Simulation summary

[r²SCAN] CsRuH₂F₈ [No. 12]: mean Bader atomic volume of cesium = 36.6 Å^3, mean Bader atomic volume of ruthenium = 9.3 Å^3, mean Bader atomic volume of hydrogen = 1.1 Å^3, mean Bader atomic volume of fluorine = 16.3 Å^3
[MACE-MPA-0 (machine-learned potential)] Ag₂HgSnS₂TeSe [No. 1]: lowest zone-center optical phonon frequency (negative if imaginary) = 23.01 cm-1
[r²SCAN] MgGa₅ [No. 12]: mean Bader effective charge Q_B of Mg = 1.57 e, mean Bader effective charge Q_B of Ga = -0.31 e
[r²SCAN+U] Ba₂PuNbO₆ [No. 12]: V_zz(Ba) = -5.28 ×10²¹ V/m², quadrupole asymmetry parameter for barium = 0.59, Ba quadrupolar coupling magnitude = 30.1 MHz, highest-frequency Ba NQR line = 15.9 MHz, V_zz(Nb) = -0.68 ×10²¹ V/m², quadrupole asymmetry parameter for niobium = 0.32
[r²SCAN+rVV10] PtS [No. 84]: calculated energy gap = 0.5 eV; vs experimental value: PtS (P42/mmc): optical gap = 0.8 eV (298 K)
[GW (G₀W₀@PBE)] scheelite-type RbReO₄: calculated minimum direct band gap = 7.217 eV
[PET-OMAD-S (machine-learned potential)] NiAl₃ [No. 47], biaxially strained by -2.4% in the (010) plane: volume per atom = 13 Å3/atom
[r²SCAN+rVV10] Pt₂IrS₆ [No. 12], 193Ir Mössbauer resonance: isomer shift (IS) at the Ir site relative to Ir metal = -0.18 mm/s